DFT results

compound; space group; system; theory; remark; result
SbNSe; P2_1/c; +2% biaxial strain in the (001) plane; rev-vdW-DF2; -; volume 31.9 Å³ per atom
BaAl4O7; Pmn2_1; Al-site vacancy, site 4b at 0.25 0.18 0.47; r2SCAN with HSE06 band edges; further charges may be stable; "transition level above valence band (+2/+1) 0.86 eV; transition level below conduction band (+2/+1) 5.20 eV; transition level above valence band (+1/0) 1.94 eV; transition level below conduction band (+1/0) 4.12 eV; transition level above valence band (0/-1) 2.15 eV; transition level below conduction band (0/-1) 3.91 eV"
Y3Mn2N6; I4/mmm; -; DFT-r2SCAN; -; "permittivity at 633 nm (ε1) 7.8; permittivity at 633 nm (ε2) 5.5"
CuCo4GaS8; F-43m; -; DFT-r2SCAN; -; "mean phonon frequency (Cu) 138 cm-1; mean phonon frequency (Co) 261 cm-1; mean phonon frequency (Ga) 186 cm-1; mean phonon frequency (S) 311 cm-1"
BaPtAuAsSb; P4/nmm; -; DFT-PBEsol; -; "reflectance at 589 nm 45.04 %; refractive index at 589 nm 2.801; extinction coefficient at 589 nm 2.437; refractive index at 193 nm 1.594; extinction coefficient at 193 nm 1.980"
WZn7; Fm-3m; -; optPBE-vdW; -; theoretical band gap 0.00 eV
AgCu4(AsO4)3; C2/c; -; DFT-r2SCAN; -; elastic constant (C46) 8.1 GPa
Ag5Zn; P-62m; -; DFT-r2SCAN; -; "field gradient Vzz (Zn) -0.21 ×10²¹ V/m²; field gradient's asymmetry (Zn) 0.00; quadrupole coupling size (Zn) 0.615 MHz; highest NQR line (Zn) 0.184 MHz"
BaCa4Cd; P4/mmm; -1.5% biaxial strain in the (001) plane; HSEsol; without LO-TO splitting; highest zone-center phonon frequency 162 cm⁻¹
Na6OPo2; P-3m1; -; PET-MAD-S 1.6 (machine-learned potential); -; lowest optical phonon at the zone centre (negative if imaginary) 51.05 cm⁻¹
Rh3Pt2Ga3; Immm; -; DFT-r2SCAN; -; "interband ε2 (3 eV) 11; interband ε2 (5 eV) 6.0"
NaBaTiTaO6; F-43m; -; DFT-HSE06; -; theoretical band gap 3.37 eV
Y2VO4(PO4); I-4m2; hole transport; r2SCAN + spin-orbit coupling; -; "highest power factor over relaxation time (300 K) 11 ×10¹⁰ W/(m K² s); highest power factor over relaxation time (600 K) 23 ×10¹⁰ W/(m K² s); highest power factor over relaxation time (900 K) 32 ×10¹⁰ W/(m K² s)"
zinc-blende InP; F-43m; Zr on In's site; DFT-HSE06; further charges may be stable; transition level below conduction band (+1/0) 0.00 eV
ScHf5Si4; P4/m; -; DFT-r2SCAN; -; states at the Fermi level 0.62 per eV per atom
MgSi16O32; P2/m; -; DFT-r2SCAN; -; elastic constant (C46) 0.1 GPa